Formula, Space group, Functional, Result
monoclinic yttrium scandium antimonide (Y2ScSb3), No. 12, r2SCAN+rVV10, real permittivity ε′ at 633 nm 8.1; imaginary dielectric function ε2(633 nm) 13
monoclinic Ca3 K2 O10 Si3, No. 15, r2SCAN meta-GGA, nearest-neighbour bond length d(Si–O) 1.59 Å; nearest-neighbour bond length d(Ca–O) 2.25 Å; nearest-neighbour bond length d(K–O) 2.71 Å
monoclinic zirconium cobalt rhodium arsenide (Zr2CoRhAs2), No. 6, r2SCAN meta-GGA, average Bader charge of Zr 1.64 e; average Bader charge of Co -0.64 e; average Bader charge of Rh -0.99 e; average Bader charge of As -0.82 e
monoclinic titanium molybdenum telluride (Ti2MoTe6), No. 12, r2SCAN+rVV10, formation energy from the elements -0.6 eV per atom